Computed values

Si_N in CaCuN in P42/mmc, no. 131 was studied in HSE06 (remark: further charges may be stable), where its (-/0) defect level above the top of the valence band equals 0.96 eV and its (-/0) defect level below the bottom of the conduction band equals 0.43 eV.
Within r2SCAN+rVV10, Sb3As in R-3m, no. 166 is found to have a DOS at EF with SOC of 0.34 per eV per atom.
tetragonal CHN (external pressure of 1.5 GPa) was studied in HSE06+D3, where its unit-cell edge length a equals 4.108 Å, its unit-cell edge length c equals 4.203 Å, its density ρ equals 1.265 g/cm3, its mean distance to the closest neighbouring atom equals 1.105 Å, its shortest center-to-vertex distance in the C coordination polyhedron equals 1.083 Å and its largest C–ligand distance in the first coordination shell equals 1.149 Å. In the lab, CHN (phase I (tetragonal, high-temperature), I4mm) at ambient pressure shows a = 4.63, c = 4.34 Å (diffraction).
Cs2AgF8 in C2/m, no. 12 was studied in r²SCAN, where its energy above the hull (EAH) equals 47 meV atom⁻¹, its cohesive energy per atom equals 2.66 eV atom⁻¹ and its density ρ equals 4.02 g/cm3.
Within PBEsol, the (010) surface of MgTe in Pmmn (14.0 Å film) is found to have a surface formation energy of 0.26 J/m2.
CuGaCl4 in I-4, no. 82 ((001)-plane biaxial strain: +1%) was studied in PBEsol (remark: without LO-TO splitting), where its highest Γ-point phonon frequency equals 353 cm^-1.
Within r²SCAN, GdZn in Pm-3m is found to have a CIELAB lightness of 79, a CIELAB a* of -3, a CIELAB b* of 5 and a C*ab of 6.
Within HSE06, C12H18MoN4O4 in Cc, no. 9 is found to have a theoretical energy band gap of 4.60 eV.
Hf3SnO8 in P2, no. 3 (at T = 300 K) was studied in r²SCAN, where its κL along a equals 13 W/m-K, its lattice thermal conductivity κl in the b direction equals 8.5 W/m-K and its κ_lat (c axis) equals 13 W/m-K.
Sr3AsP2 in P-62m was studied in r2SCAN+rVV10, where its bulk elastic modulus equals 48 GPa.
V_Al^× in Zr3PdNiCuAl3 in P-6, no. 174 (27-site supercell) was studied in r²SCAN, where its mean radial displacement of the defect's first coordination shell (positive outward) equals 0.005 Å and its largest displacement magnitude among host-lattice atoms equals 0.097 Å.
Within r²SCAN, alpha-boron trioxide is found to have a unit-cell edge length a of 4.347 Å, a unit-cell edge length c of 8.355 Å, a density ρ of 2.537 g/cm3, a mean distance to the closest neighbouring atom of 1.368 Å, a shortest center-to-vertex distance in the B coordination polyhedron of 1.366 Å and a largest B–ligand distance in the first coordination shell of 1.374 Å. Measurements on it find a = 4.336, c = 8.34 Å and a density of 2.56 g/cm³ (B2O3-I (hexagonal)).